orthorhombic LiPa2UO8 (F222, #22)
functional: r2SCAN
electron effective mass along [010]: 7.0 m0
electron effective mass along a: 8.7 m0

C6H6AsBrO3 (P21/c)
functional: r2SCAN+rVV10
electron effective mass m* along a direction tilted 9° from the reciprocal axis a*: 8.2 m0
effective mass of electrons at an angle of 9° to the crystallographic c axis: 9.8 m0
electron effective mass along [010]: 11 m0

monoclinic NaBN2H6 (P21/c, #14)
functional: r2SCAN
electron effective mass along [010]: 1.2 m0
electron effective mass m* along a direction tilted 9° from the reciprocal axis a*: 1.5 m0
effective mass of electrons at an angle of 9° to the crystallographic c axis: 1.7 m0

Ba3Y2MoO9 (P-3m1)
functional: r2SCAN
in-plane electron effective mass m*ab: 1.2 m0
electron effective mass along the c axis: 2.2 m0

RbTlPuSe3 (P21/m)
functional: r2SCAN+rVV10
effective electron mass m*e (∥ [101]): 5.3 m0
electron effective mass along [010]: 8.4 m0

trigonal PbScInCl6 (P312, #149)
functional: r2SCAN+rVV10
in-plane electron effective mass m*ab: 14 m0
electron effective mass along the c axis: 3.0 m0

triclinic YVS4 (P-1, #2)
functional: r2SCAN+rVV10
conduction-band effective mass at 2° to the b direction: 1.1 m0
electron effective mass m* along a direction tilted 2° from the reciprocal axis a*: 2.8 m0

triclinic C20H22B2N2O14 (P-1, #2)
functional: r2SCAN+rVV10
electron effective mass along a: 2.9 m0